Within rev-vdW-DF2, InAlSb2 (R3m, no. 160) is found to have a conventional cell volume (hexagonal axes, 12 atoms) of 398.9 Å³. SiSeS (I212121) was studied in r2SCAN+rVV10, where its conventional cell volume equals 283.9 Å³, its number of atoms in the cell equals 12 and its volume per atom equals 23.66 Å³.